{"formula": "RuSiTi", "sg": "Pnma", "xc": "PET-MAD-S 1.6 (machine-learned potential)", "unit cell volume [Å³]": 172.4, "number of formula units Z": 4}
{"formula": "Zn2LaInSi", "sg": "I4mm", "xc": "r²SCAN", "unit cell volume (10 atoms) [Å³]": 207.9, "volume per atom [Å³]": 20.79}
{"formula": "ordered Pt2Ge0.75Si0.25", "sg": "Pmm2", "xc": "GGA-PBEsol", "unit cell volume [Å³]": 182.1, "number of atoms in the cell": 12}
{"formula": "SrHfO3 (strontium hafnate)", "sg": "Cmcm", "xc": "r²SCAN", "remark": "doubtful: two programs disagree under PBEsol", "unit-cell volume [Å³]": 418.5, "number of formula units Z": 4}
{"formula": "CuGa3Sr2", "sg": "Pmm2", "xc": "PET-OMAD-S (machine-learned potential)", "cell volume [Å³]": 145.5, "number of formula units Z": 1}
{"formula": "C2HfNb2", "sg": "Immm", "xc": "HISS+SOC", "volume of the unit cell [Å³]": 136.3, "number of atoms in the cell": 10}
{"formula": "K2Hf3ZrO9", "sg": "C2/m", "xc": "r²SCAN", "conventional cell volume [Å³]": 941.4, "number of atoms in the cell": 60}
{"formula": "Cu2MgY", "sg": "Fm-3m", "xc": "GGA-PBEsol", "cell volume V (16 atoms) [Å³]": 282.2, "volume per atom [Å³]": 17.64}
{"formula": "double perovskite F6InNaRb2", "xc": "PET-OMAD-S (machine-learned potential)", "unit cell volume [Å³]": 658.5, "number of atoms in the cell": 40}
{"formula": "Dy3Er2S6", "sg": "C2/m", "xc": "r²SCAN", "volume of the conventional unit cell (22 atoms) [Å³]": 490.2}
{"formula": "Ba2O6ScTa", "sg": "P4/mmm", "xc": "MACE-MPA-0 (machine-learned potential)", "volume of the conventional unit cell (10 atoms) [Å³]": 144.2}
{"formula": "CaHf5Pd", "sg": "Pmma", "xc": "r²SCAN", "conventional cell volume [Å³]": 620.8, "number of formula units Z": 4, "volume per atom [Å³]": 22.17}
{"formula": "Be3CoF9Rb", "sg": "P-6c2", "xc": "PBE+U", "volume of the unit cell [Å³]": 390.9, "number of atoms in the cell": 28}
{"formula": "zircon-type lutetium arsenate", "xc": "r²SCAN", "conventional cell volume [Å³]": 303.8, "number of atoms in the cell": 24, "volume per atom [Å³]": 12.66}
{"formula": "CClGd2I", "sg": "P3m1", "xc": "r²SCAN+rVV10", "volume of the conventional unit cell [Å³]": 125.4, "number of formula units Z": 1, "volume per atom [Å³]": 25.08}
{"formula": "Al2NP", "sg": "P3m1", "xc": "GGA-PBE", "unit cell volume (Z = 1) [Å³]": 61.04, "volume per atom [Å³]": 15.26}
{"formula": "AgAl2Ni", "sg": "R-3m", "xc": "MACE-MPA-0 (machine-learned potential)", "unit cell volume (hexagonal axes, 12 atoms) [Å³]": 175.6, "volume per atom [Å³]": 14.63}
{"formula": "BaTa2O6", "sg": "P-31m", "xc": "r²SCAN", "volume of the conventional unit cell (9 atoms) [Å³]": 140.8, "volume per atom [Å³]": 15.65}
{"formula": "AsCdInS", "sg": "R3m", "xc": "SOGGA11-X", "unit cell volume (hexagonal axes) [Å³]": 328.2, "number of atoms in the cell": 12}
{"formula": "AcCoSb2", "sg": "P4/nmm", "xc": "r²SCAN", "unit cell volume [Å³]": 212.3, "number of atoms in the cell": 8}
{"formula": "As2BaCoRh", "sg": "I-4m2", "xc": "r²SCAN", "volume of the conventional unit cell (10 atoms) [Å³]": 209.6}
{"formula": "HgMg3Se8Zn4", "sg": "P3m1", "xc": "BEEF-vdW", "cell volume [Å³]": 419.1, "number of formula units Z": 1}
{"formula": "anatase (titania)", "xc": "LDA", "unit-cell volume (Z = 4) [Å³]": 132.9, "volume per atom [Å³]": 11.08}
{"formula": "Sc2Pd2GaAl3", "sg": "Cm", "xc": "r²SCAN", "volume of the unit cell (16 atoms) [Å³]": 273.8, "volume per atom [Å³]": 17.11}
{"formula": "BiP3S4Y4", "sg": "I-42m", "xc": "r²SCAN+D3(BJ)-ATM", "cell volume V [Å³]": 494.1, "number of formula units Z": 2}
{"formula": "Ca2La2MgO12Ti3", "sg": "P1", "xc": "r²SCAN", "unit cell volume (Z = 1) [Å³]": 234.8}
{"formula": "LuNi2Ge2", "sg": "I4/mmm", "xc": "HSE06", "volume of the unit cell (10 atoms) [Å³]": 155.6}
{"formula": "Au2S4SnZn", "sg": "P-42c", "xc": "GGA-PBEsol", "volume of the conventional unit cell (Z = 2) [Å³]": 353.4}
{"formula": "Na2Au2TeSe", "sg": "Amm2", "xc": "PET-OMAD-S (machine-learned potential)", "remark": "doubtful", "cell volume V [Å³]": 292.8, "number of atoms in the cell": 12}
{"formula": "AgGaCl4 (silver tetrachlorogallate)", "sg": "C2/m", "xc": "MACE-MPA-0+D3(BJ) (machine-learned potential)", "conventional cell volume [Å³]": 285.0, "number of formula units Z": 2, "volume per atom [Å³]": 23.75}
{"formula": "Al4As2PSb", "sg": "P-42m", "xc": "PET-OMAD-S (machine-learned potential)", "unit cell volume [Å³]": 189.5, "number of formula units Z": 1}
{"formula": "ordered Zr0.25Ti0.75O2", "sg": "P2/m", "xc": "r²SCAN", "unit cell volume [Å³]": 132.0, "number of atoms in the cell": 12}